DFT results

vdW-DF3-opt2 gives PbSnSr2Br8 (space group C2/m, no. 12) (remark: doubtful: it includes the strain energy of another functional's geometry) a mixing energy relative to SrSnBr4 and SrPbBr4 in the P2/m structure of 0.068 meV atom⁻¹.